Computed values

DFT-LDA predicts that cadmium oxide (space group #223) has a cell volume V (12 atoms) of 231.0 Å³.
PET-OMat-S (machine-learned potential) gives SrIrRh₂In₄ (space group #12) a unit cell volume of 352.0 Å³, a number of formula units Z of 2 and a volume per atom of 22.00 Å³.
DFT (PBEsol) predicts that Ca₄PCl₅ (space group #12) has a volume of the conventional unit cell of 535.0 Å³ and a number of formula units Z of 2.
MACE-MPA-0 (machine-learned potential) gives Pb₈TeSSe₆ (space group #10) a unit-cell volume (16 atoms) of 488.2 Å³.